Computed values

monoclinic RhTm2Ge2 [No. 12] by r2SCAN => density 9.88 g/cm³, energy above competing phases -5 meV/atom, states at Fermi level 0.38 per eV per atom
Mn$_3$TiV$_6$Zr$_2$ [Immm] by r2SCAN => density 6.836 g/cm³, mean distance to the nearest neighbour 2.524 Å, lattice constant a 4.275 Å, lattice constant b 8.842 Å, lattice constant c 9.007 Å, mean distance from Ti to its 14 nearest neighbours 2.784 Å
orthorhombic ReWZr2S8 [No. 25] by r²SCAN+D3(BJ) => density 5.651 g/cm³, mean distance to the nearest neighbour 2.432 Å, lattice constant a 3.310 Å, lattice constant b 12.27 Å, lattice constant c 5.855 Å, mean distance from the Re site to its 6 nearest neighbours 2.406 Å
AgAu$_2$BiCa$_4$ [R$\bar{3}$m] by r2SCAN => density 6.803 g/cm³, mean distance to the nearest neighbour 3.090 Å, lattice constant a 5.104 Å, lattice constant c 28.27 Å, mean distance from Ag to its 8 nearest neighbours 3.220 Å, mean distance from Au to its 8 nearest neighbours 3.181 Å